{"compound": "NiGeO3", "space_group": "R-3", "method": "PET-OMat-S (machine-learned potential)", "cell volume (hexagonal axes, Z = 6) [Å³]": 299.0}
{"compound": "GaNaTe2", "space_group": "I-42d, #122", "method": "DFT-r2SCAN", "cell volume V (Z = 4) [Å³]": 538.5}
{"compound": "AgCu2F9K3", "space_group": "P-3m1, #164", "method": "DFT-r2SCAN", "unit cell volume (15 atoms) [Å³]": 209.8}
{"compound": "AgAuInZn", "space_group": "F-43m, #216", "method": "DFT-HSE06", "volume of the unit cell [Å³]": 287.2, "number of formula units Z": 4, "volume per atom [Å³]": 17.95}
{"compound": "Al3GaPSb3", "space_group": "Amm2", "method": "SCAN+rVV10", "cell volume V [Å³]": 428.5, "number of atoms in the cell": 16, "volume per atom [Å³]": 26.78}
{"compound": "NiRu3", "space_group": "C2/m, #12", "method": "DFT-r2SCAN", "unit-cell volume (Z = 2) [Å³]": 103.1}
{"compound": "Au2MnO4Sc", "space_group": "P-3m1, #164", "method": "MACE-MPA-0 (machine-learned potential)", "unit-cell volume (8 atoms) [Å³]": 110.5, "volume per atom [Å³]": 13.81}
{"compound": "Ca2Ge", "space_group": "Fm-3m", "method": "DFT-PBEsol", "volume of the conventional unit cell [Å³]": 360.0, "number of atoms in the cell": 12}
{"compound": "Mn2Sc2Se5", "space_group": "C2/m", "method": "r2SCAN+rVV10", "volume of the unit cell (Z = 6) [Å³]": 1194}
{"compound": "VCo7", "space_group": "P-6m2", "method": "SevenNet-l3i5 (machine-learned potential)", "conventional cell volume (Z = 1) [Å³]": 86.53}
{"compound": "BaSi2O5", "space_group": "Pnma", "method": "DFT-r2SCAN", "cell volume [Å³]": 483.5, "number of atoms in the cell": 32}
{"compound": "AlIn7N6Sb2", "space_group": "Pm, #6", "method": "PET-OMat-S (machine-learned potential)", "cell volume [Å³]": 322.1, "number of formula units Z": 1}
{"compound": "CuHg2Pd2", "space_group": "Cmmm, #65", "method": "DFT-r2SCAN", "volume of the unit cell (Z = 2) [Å³]": 171.4}
{"compound": "MoP3TaV", "space_group": "P-6, #174", "method": "DFT-PBE", "volume of the unit cell (Z = 1) [Å³]": 87.71}
{"compound": "AgAu2CsSe2", "space_group": "C2/c, #15", "method": "DFT-r2SCAN", "unit-cell volume [Å³]": 768.3, "number of atoms in the cell": 24, "volume per atom [Å³]": 32.01}
{"compound": "Ge5SSe2Te2", "space_group": "R3m", "method": "PET-OMAD-S (machine-learned potential)", "cell volume (hexagonal axes, 30 atoms) [Å³]": 690.3}
{"compound": "BaCaSe4Ti", "space_group": "P4/nbm, #125", "method": "DFT-r2SCAN", "unit cell volume [Å³]": 490.8, "number of atoms in the cell": 14}
{"compound": "LiNbO3-type ZnGeO3", "space_group": "R3c", "method": "DFT-r2SCAN", "unit cell volume (hexagonal axes, Z = 6) [Å³]": 285.9}
{"compound": "ordered InSe0.25S0.75", "space_group": "Cm, #8", "method": "r2SCAN+D3(BJ)", "unit cell volume [Å³]": 437.5, "number of atoms in the cell": 16}
{"compound": "SnSTe", "space_group": "P3m1", "method": "DFT (LDA)", "conventional cell volume (Z = 2) [Å³]": 150.3}
{"compound": "AlCdIr2", "space_group": "P4/mmm, #123", "method": "BLYP", "cell volume (4 atoms) [Å³]": 65.09, "volume per atom [Å³]": 16.27}
{"compound": "Hg6SeSTe4", "space_group": "Cm", "method": "mBEEF", "unit cell volume (24 atoms) [Å³]": 777.2, "volume per atom [Å³]": 32.38}
{"compound": "In", "space_group": "I4/mmm", "method": "vdW-DF2", "volume of the conventional unit cell [Å³]": 65.84, "number of atoms in the cell": 2}
{"compound": "Nb2O6Y", "space_group": "C2/m, #12", "method": "DFT-r2SCAN", "cell volume [Å³]": 244.6, "number of atoms in the cell": 18}